tetragonal Ag2GaInS4 (I-4, tetragonal), p-type conduction; HSE06 + SOC; Seebeck coefficient at 600 K and a carrier concentration of 1e+18 cm⁻³: 687 uV/K; Seebeck coefficient at 600 K and a carrier concentration of 1e+19 cm⁻³: 489 uV/K; Seebeck coefficient at 600 K and a carrier concentration of 1e+20 cm⁻³: 299 uV/K; Seebeck coefficient at 600 K and a carrier concentration of 1e+21 cm⁻³: 138 uV/K